Simulation summary

Formula, Space group, Method, Unscreened plasma energy of free electrons [eV], Least unscreened plasma energy over polarisations [eV], Lowest plasmon [eV], Plasmonic quality −ε1/ε2 at 633 nm, Sunlight absorbed by an opaque piece [%], Daylight through a 10 nm film [%]
Sc5Mg4Hf, P4/mmm, r2SCAN meta-GGA, 3.20, 1.65, 12.72, 0.35, 40, 33